First-principles data

compound & space group & functional & remark & result \\
\hline
MnIrZn4 & C2/m & PET-OMat-S (machine-learned potential) & - & unit cell volume 169.3 Å³; number of atoms in the cell 12 \\
La3InO6 & Cmc2_1 & r2SCAN & - & unit cell volume 658.4 Å³; number of formula units Z 4 \\
ScAgSi & F-43m & r2SCAN & - & unit cell volume (12 atoms) 239.2 Å³ \\
FePd & Pm-3m & r2SCAN & not the ground state & unit cell volume 28.09 Å³; number of atoms in the cell 2; volume per atom 14.04 Å³ \\
Sc2MgAl & Fm-3m & r2SCAN & - & unit cell volume (16 atoms) 331.8 Å³ \\
Na6FeS4 & P6_3mc & PET-OMat-S (machine-learned potential) & - & unit cell volume (Z = 2) 479.1 Å³ \\
MgSc2Ta & Cmmm & PBEsol & - & unit cell volume 170.1 Å³; number of formula units Z 2 \\
Ba2SrI3Br3 & P-6 & r²SCAN+rVV10 & - & unit cell volume 319.8 Å³; number of formula units Z 1 \\
beta-NaFeO2-type MgSiN2 & - & PET-OMat-S (machine-learned potential) & - & unit cell volume (Z = 4) 173.7 Å³ \\
Cd2SSe & Cm & BLYP & - & unit cell volume 237.0 Å³; number of formula units Z 2; volume per atom 29.63 Å³ \\
Nb5RuGe2 & P-4m2 & PBEsol & - & unit cell volume 127.8 Å³; number of formula units Z 1 \\
SrCaTi2O6 & I-42m & MACE-MPA-0+D3(BJ) (machine-learned potential) & - & unit cell volume 232.7 Å³; number of formula units Z 2 \\
Ru2PtCu4Al3 & P3m1 & MACE-MPA-0 (machine-learned potential) & - & unit cell volume 151.4 Å³; number of atoms in the cell 10; volume per atom 15.14 Å³ \\
WMoSi & P3m1 & PET-OMat-S (machine-learned potential) & - & unit cell volume (3 atoms) 45.64 Å³ \\
MoSiGe & P3_212 & HSE06 & - & unit cell volume 125.8 Å³; number of atoms in the cell 9 \\
Y3UO7 & Cmcm & r²SCAN+U & - & unit cell volume (Z = 4) 621.3 Å³; volume per atom 14.12 Å³ \\
La3Zn2Ga & P4/mmm & r2SCAN & - & unit cell volume 159.7 Å³; number of formula units Z 1 \\
KNaZnPb & Pmmn & r²SCAN+rVV10 & - & unit cell volume 497.1 Å³; number of atoms in the cell 16 \\
Rh5Si2Ge & Pbam & r2SCAN & - & unit cell volume 218.1 Å³; number of atoms in the cell 16 \\
Mg3Be2Se4Te & R3m & HSE06 & - & unit cell volume (hexagonal axes, Z = 3) 710.1 Å³ \\
LuAlO3 perovskite & - & r2SCAN & - & unit cell volume 198.4 Å³; number of formula units Z 4 \\
ordered AlSb0.25As0.75 & P-43m & PBE & - & unit cell volume (8 atoms) 201.1 Å³ \\
SnHfNb2S8 & P2/m & rVV10 & - & unit cell volume 262.9 Å³; number of atoms in the cell 12 \\
Tl2VSe2F & P2_1/m & r2SCAN & - & unit cell volume 276.4 Å³; number of formula units Z 2; volume per atom 23.03 Å³ \\